Calculated properties

orthorhombic InGa₅As₃Sb₃ [Pmm2, #25], neutral Sb vacancy (V_Sb) (site 1 of 3), 24-site supercell, all Δμ = 0 relative to the elemental phases; PET-OMAD-S (machine-learned potential); formation energy E_f 1.8 eV
cubic zirconium rhodium arsenide ZrRhAs [F4̄3m, #216], neutral Zr-on-Rh antisite (Zr_Rh), 24-site supercell, all Δμ = 0 relative to the elemental phases; PET-OMat-S (machine-learned potential); formation energy E_f 5.3 eV
3R-tungsten(IV) sulfide, neutral S vacancy (V_S), under sulfur-rich conditions; r2SCAN+D4; formation energy E_f 3.2 eV
SbTeCl [P3m1], neutral Te-on-Cl antisite, 27-atom cell, from the pure elements; r2SCAN+D3(BJ) (remark: doubtful); formation energy E_f 1.7 eV
trigonal intermetallic MnCo₃Ga₂ [P3̄m1, #164], neutral Co-on-Ga antisite (Co_Ga) (site 1 of 3), 36-site supercell, all Δμ = 0 relative to the elemental phases; r2SCAN+rVV10; formation energy E_f 0.5 eV
rock-salt yttrium monosulphide [Fm3̄m, #225], neutral Y vacancy (V_Y), under yttrium-rich conditions; r2SCAN meta-GGA; formation energy E_f 1.1 eV
La2CuMnSe5 [Cmc21], neutral Se vacancy, site 4a at 0 0.05 0.64, Se-rich; r2SCAN meta-GGA; formation energy E_f 0.9 eV
orthorhombic barium tungsten oxide Ba₂WO₅ [Pnma, #62], neutral Ba vacancy (V_Ba), 4c position, (x, y, z) = (0.02, 0.25, 0.21), barium-rich environment; r2SCAN meta-GGA; formation energy E_f 8.6 eV
orthorhombic intermetallic Y₂RuNiGa₄ [Amm2, #38], neutral Ru-on-Ni antisite (Ru_Ni), 32-site supercell, all Δμ = 0 relative to the elemental phases; HSE06 hybrid DFT (remark: doubtful: it includes the strain energy of another functional's geometry); formation energy E_f 0.4 eV
Al3P2As [Pm], neutral Li interstitial, 48-atom cell, from the pure elements; DFT (PBEsol) (remark: doubtful: the k-mesh, or the interpolation on it, may be too coarse); formation energy E_f 0.0 eV
orthorhombic intermetallic TiIr₅ [Cmmm, #65], neutral Ti vacancy (V_Ti), iridium-rich, 36 atoms/cell; PET-OMat-S (machine-learned potential); formation energy E_f 2.1 eV
monoclinic intermetallic MoRu₇Co₂ [Cm, #8], neutral Co vacancy (V_Co) (site 1 of 2), 30-site supercell, all Δμ = 0 relative to the elemental phases; DFT (PBEsol); formation energy E_f 2.6 eV
trigonal RbTaTeO₆ [P3̄1c, #163], neutral O vacancy (V_O), under oxygen-rich conditions; HSE06 hybrid DFT; formation energy E_f 2.3 eV
Y4Al2O9 [P21/c], neutral O vacancy, site 4e at 0.43 0.24 0.62, O-rich; r2SCAN meta-GGA; formation energy E_f 6.1 eV
hexagonal barium gold tin arsenide Ba₂Au₂SnAs [P6̄m2, #187], neutral Ba vacancy (V_Ba), 24-site supercell, all Δμ = 0 relative to the elemental phases; DFT (PBEsol); formation energy E_f 3.8 eV
Ac₂SiBr₂, neutral Si-on-Br antisite (Si_Br) in a sheet, 35-site supercell, all Δμ = 0 relative to the elemental phases; DFT (PBEsol); formation energy E_f 3.1 eV
trigonal scandium indium gallium nitride ScIn₃Ga₂N₆ [P3m1, #156], neutral N vacancy (V_N) (site 3 of 6), 36-site supercell, all Δμ = 0 relative to the elemental phases; HSE06 hybrid DFT (remark: doubtful: it includes the strain energy of another functional's geometry); formation energy E_f 2.0 eV
orthorhombic Hg₈STe₇ [Fmm2, #42], neutral Hg vacancy (V_Hg) (site 1 of 4), 32-site supercell, all Δμ = 0 relative to the elemental phases; r2SCAN+D4 (remark: doubtful: it includes the strain energy of another functional's geometry); formation energy E_f 1.6 eV
monoclinic rubidium titanium selenide RbTi₅Se₈ [C2/m, #12], neutral Se vacancy (V_Se) (site 3 of 4), 28-site supercell, all Δμ = 0 relative to the elemental phases; r2SCAN+D3(BJ) (remark: doubtful: it includes the strain energy of another functional's geometry); formation energy E_f 3.7 eV
tetragonal intermetallic Mo₂RuAl₅ [P4/mmm, #123], neutral Ru vacancy (V_Ru), 32-site supercell, all Δμ = 0 relative to the elemental phases; r2SCAN meta-GGA; formation energy E_f 0.4 eV
orthorhombic Li₂H₄O₂BrI [Pmm2, #25], neutral I-on-Br antisite (I_Br), 40-site supercell, all Δμ = 0 relative to the elemental phases; r2SCAN meta-GGA; formation energy E_f 0.6 eV
orthorhombic CdZn₃S₃Se [Pma2, #28], neutral Zn vacancy (V_Zn) (next to 2 S and 2 Se), 32-site supercell, all Δμ = 0 relative to the elemental phases; DFT (PBEsol); formation energy E_f 3.6 eV
Hf3S5Te [P31m], neutral S-on-Te antisite, 54-atom cell, from the pure elements; r2SCAN meta-GGA (remark: doubtful: it includes the strain energy of another functional's geometry); formation energy E_f -1.4 eV
tetragonal barium magnesium germanide BaMg₂Ge₂ [I4/mmm, #139], neutral Mg vacancy (V_Mg), under magnesium-rich conditions; r2SCAN meta-GGA; formation energy E_f 1.4 eV